When intermetallic ZrCo5 (space group #216) is calculated with mBEEF, the net moment is 7.21 μB per formula unit. When the radium lead oxide Ra3PbO (space group #148) is calculated with r²SCAN, the net moment is 0.00 μB per formula unit. We ran r²SCAN on the titanium vanadium gallium carbide TiVGaC (space group #186) and found that its net moment is 0.00 μB per formula unit. We ran GGA-PBEsol on the barium cobalt nickel nitride Ba2CoNiN2 (space group #47) and found that its net moment is 0.00 μB per formula unit. When LiAl3B6O12(OH)4 (space group #160) is calculated with r²SCAN, the net moment is 0.00 μB per formula unit. When BaMn3O6 (space group C2/m) is calculated with r²SCAN, the net moment is 11.0 μB per formula unit. When Rb3Ba2W2O8(AsO4) (space group P21/m) is calculated with r2SCAN0, the net moment is 0.00 μB per formula unit. When K7Zn4InSe8 (space group Pm) is calculated with r²SCAN, the net moment is 0.00 μB per formula unit. We ran r²SCAN on intermetallic Ta2Sn (space group #63) and found that its net moment is 0.00 μB per formula unit. When CeFeO3 (space group Pnma) is calculated with r2SCAN+U, the net moment is 0.00 μB per formula unit. When PbVNSb (space group #156) is calculated with GGA-PBEsol (remark: another spin order may be lower), the net moment is 1.20 μB per formula unit. We ran r²SCAN on the scandium zirconium nitride Sc3Zr2N4 (space group #166) and found that its net moment is 0.00 μB per formula unit. When the zinc nickel chromium oxide Zn5Ni24CrO30 (space group #12) is calculated with r2SCAN+U, the net moment is 4.00 μB per formula unit. We ran r2SCAN+rVV10 on the magnesium vanadium nitride Mg2VN3 (space group #36) and found that its net moment is 0.00 μB per formula unit. When NiGe2O5 (space group #2) is calculated with r2SCAN+U, the net moment is 0.00 μB per formula unit. When intermetallic LiCuAl (space group #156) is calculated with GGA-PBEsol, the net moment is 0.00 μB per formula unit.